Simulation summary

monoclinic GaIn3N2Sb2 (space group Pm); r2SCAN+rVV10; cell volume V 167.5 Å³; number of formula units Z 1
orthorhombic YCu2Ge (space group Cmcm); r2SCAN meta-GGA; conventional cell volume (16 atoms) 268.2 Å³; volume per atom 16.76 Å³
orthorhombic TiW (space group Cmmm); PET-OMat-S (machine-learned potential); volume of the conventional unit cell (4 atoms) 64.89 Å³
MoCo3 (space group P-6m2); PET-OMat-S (machine-learned potential); cell volume (4 atoms) 48.46 Å³; volume per atom 12.11 Å³